First-principles data

Compound  Space group  Case  Method  Result
Al2As2GaInSb2  Cm  +2.4% axial strain in the [010] direction  GGA-PBEsol  lowest Γ-point phonon frequency excluding acoustic modes (imaginary reported as negative) 37.13 cm⁻¹
Li3NaS4Ti  P-43m  -  PET-OMat-S (machine-learned potential)  lowest Γ-point phonon frequency excluding acoustic modes (imaginary reported as negative) 111.6 cm⁻¹; isotropic average of the lattice thermal conductivity tensor at 300 K 3.390 W/m-K; average κ_L at 300 K (isotopically pure) 3.401 W/m-K
AlB2-type B2Zr  -  strained +4.5% in shear between [0001] and [1-100]  r²SCAN  lowest Γ-point phonon frequency excluding acoustic modes (imaginary reported as negative) 416.7 cm⁻¹; electron-phonon coupling strength λ 0.128; electron mean free path λ (300 K) 45.59 nm
Hf2InZr  P4/mmm  -  r²SCAN  lowest Γ-point phonon frequency excluding acoustic modes (imaginary reported as negative) 81.04 cm⁻¹